Computed values

Y2MnF8 (C2/m) by r2SCAN+U => 44 component of the elastic stiffness tensor in Voigt notation 72.7 GPa, 55 component of the elastic stiffness tensor in Voigt notation 52.0 GPa, 66 component of the elastic stiffness tensor in Voigt notation 57.7 GPa, 15 component of the elastic stiffness tensor in Voigt notation -26.4 GPa, 25 component of the elastic stiffness tensor in Voigt notation 6.7 GPa, 35 component of the elastic stiffness tensor in Voigt notation 0.2 GPa
cubic Sr4SiAs4 (#218) by r2SCAN+rVV10 => 11 component of the elastic stiffness tensor in Voigt notation 99.6 GPa, 12 component of the elastic stiffness tensor in Voigt notation 23.6 GPa, 44 component of the elastic stiffness tensor in Voigt notation 27.1 GPa
orthorhombic TaNiRuPt (#47) by DFT-r2SCAN => 44 component of the elastic stiffness tensor in Voigt notation 183 GPa, 55 component of the elastic stiffness tensor in Voigt notation 172 GPa, 66 component of the elastic stiffness tensor in Voigt notation 180 GPa
monoclinic CaLaFeSnO6 (#7) by r2SCAN+U and HSE06 => 46 component of the elastic stiffness tensor in Voigt notation 3.8 GPa
monoclinic LaNiAl (#12) by DFT-r2SCAN => 11 component of the elastic stiffness tensor in Voigt notation 104 GPa, 12 component of the elastic stiffness tensor in Voigt notation 51.9 GPa, 13 component of the elastic stiffness tensor in Voigt notation 31.9 GPa, 22 component of the elastic stiffness tensor in Voigt notation 141 GPa, 23 component of the elastic stiffness tensor in Voigt notation 45.6 GPa, 33 component of the elastic stiffness tensor in Voigt notation 121 GPa
tetragonal Hf5Mn4Zn (#123) by DFT-r2SCAN => 11 component of the elastic stiffness tensor in Voigt notation 229 GPa, 12 component of the elastic stiffness tensor in Voigt notation 60.3 GPa, 13 component of the elastic stiffness tensor in Voigt notation 86.3 GPa, 33 component of the elastic stiffness tensor in Voigt notation 138 GPa, 44 component of the elastic stiffness tensor in Voigt notation 60.5 GPa, 66 component of the elastic stiffness tensor in Voigt notation 47.7 GPa
monoclinic MoTe2O7 (#14) by DFT-r2SCAN => 11 component of the elastic stiffness tensor in Voigt notation 47.7 GPa, 12 component of the elastic stiffness tensor in Voigt notation 12.8 GPa, 13 component of the elastic stiffness tensor in Voigt notation 20.7 GPa, 22 component of the elastic stiffness tensor in Voigt notation 37.3 GPa, 23 component of the elastic stiffness tensor in Voigt notation 27.2 GPa, 33 component of the elastic stiffness tensor in Voigt notation 79.7 GPa
orthorhombic Mg2Ag3Al (#65) by DFT-r2SCAN => 11 component of the elastic stiffness tensor in Voigt notation 152 GPa, 12 component of the elastic stiffness tensor in Voigt notation 24.0 GPa, 13 component of the elastic stiffness tensor in Voigt notation 73.1 GPa, 22 component of the elastic stiffness tensor in Voigt notation 148 GPa, 23 component of the elastic stiffness tensor in Voigt notation 70.9 GPa, 33 component of the elastic stiffness tensor in Voigt notation 96.1 GPa
trigonal Au2SbTe2 (#164) by r2SCAN+rVV10 => 11 component of the elastic stiffness tensor in Voigt notation 51.5 GPa, 12 component of the elastic stiffness tensor in Voigt notation 17.1 GPa, 13 component of the elastic stiffness tensor in Voigt notation 40.3 GPa, 33 component of the elastic stiffness tensor in Voigt notation 71.5 GPa, 44 component of the elastic stiffness tensor in Voigt notation 4.8 GPa, 14 component of the elastic stiffness tensor in Voigt notation -6.3 GPa
tetragonal ZnPt(CN)4 (#132) by DFT-r2SCAN => 11 component of the elastic stiffness tensor in Voigt notation 51.2 GPa, 12 component of the elastic stiffness tensor in Voigt notation 51.2 GPa, 13 component of the elastic stiffness tensor in Voigt notation 73.7 GPa, 33 component of the elastic stiffness tensor in Voigt notation 128 GPa, 44 component of the elastic stiffness tensor in Voigt notation -0.1 GPa, 66 component of the elastic stiffness tensor in Voigt notation 9.2 GPa
orthorhombic SrZn2Al4 (#65) by DFT-r2SCAN => 11 component of the elastic stiffness tensor in Voigt notation 81.9 GPa, 12 component of the elastic stiffness tensor in Voigt notation 60.1 GPa, 13 component of the elastic stiffness tensor in Voigt notation 56.0 GPa, 22 component of the elastic stiffness tensor in Voigt notation 104 GPa, 23 component of the elastic stiffness tensor in Voigt notation 44.8 GPa, 33 component of the elastic stiffness tensor in Voigt notation 91.1 GPa
tetragonal MoPt (#123) by DFT-r2SCAN => 11 component of the elastic stiffness tensor in Voigt notation 588 GPa, 12 component of the elastic stiffness tensor in Voigt notation 67.2 GPa, 13 component of the elastic stiffness tensor in Voigt notation 192 GPa, 33 component of the elastic stiffness tensor in Voigt notation 484 GPa, 44 component of the elastic stiffness tensor in Voigt notation 202 GPa, 66 component of the elastic stiffness tensor in Voigt notation 71.4 GPa
rhombohedral Sc2Zr2Ir3 (#166) by DFT-r2SCAN => 11 component of the elastic stiffness tensor in Voigt notation 252 GPa, 12 component of the elastic stiffness tensor in Voigt notation 116 GPa, 13 component of the elastic stiffness tensor in Voigt notation 113 GPa, 33 component of the elastic stiffness tensor in Voigt notation 204 GPa, 44 component of the elastic stiffness tensor in Voigt notation 78.1 GPa, 14 component of the elastic stiffness tensor in Voigt notation 23.2 GPa
tetragonal ordered Cs0.5Li0.5Cl (#129) by r2SCAN+rVV10 => 11 component of the elastic stiffness tensor in Voigt notation 36.0 GPa, 12 component of the elastic stiffness tensor in Voigt notation 29.8 GPa, 13 component of the elastic stiffness tensor in Voigt notation 6.2 GPa, 33 component of the elastic stiffness tensor in Voigt notation 44.2 GPa, 44 component of the elastic stiffness tensor in Voigt notation 4.4 GPa, 66 component of the elastic stiffness tensor in Voigt notation 27.9 GPa
monoclinic C11H9ClCuN9 (#11) by r2SCAN+rVV10 => 11 component of the elastic stiffness tensor in Voigt notation 24.2 GPa, 12 component of the elastic stiffness tensor in Voigt notation 12.9 GPa, 13 component of the elastic stiffness tensor in Voigt notation 13.5 GPa, 22 component of the elastic stiffness tensor in Voigt notation 35.9 GPa, 23 component of the elastic stiffness tensor in Voigt notation 20.2 GPa, 33 component of the elastic stiffness tensor in Voigt notation 19.7 GPa
Tl(NO3)2 (P1) by DFT-r2SCAN => 24 component of the elastic stiffness tensor in Voigt notation 0.4 GPa, 25 component of the elastic stiffness tensor in Voigt notation 1.3 GPa, 26 component of the elastic stiffness tensor in Voigt notation -1.2 GPa, 34 component of the elastic stiffness tensor in Voigt notation -4.2 GPa, 35 component of the elastic stiffness tensor in Voigt notation -1.6 GPa, 36 component of the elastic stiffness tensor in Voigt notation 0.7 GPa